{"compound": "PbOsF6", "space_group": "P-1", "method": "r²SCAN shifted to the HSE06 gap", "refractive index at 589 nm in a direction 27° from the a axis": 1.70, "refractive index n for 589 nm light polarised at 17° to the c axis": 1.76, "n (λ = 589 nm, E at 15° to b)": 1.81}
{"compound": "Ba2ZnCoO2Te2", "space_group": "P3m1", "method": "r²SCAN+rVV10 shifted to the HSE06 gap", "refractive index perpendicular to the c axis at 589 nm": 2.47, "index of refraction for c-polarized light (589 nm)": 2.21}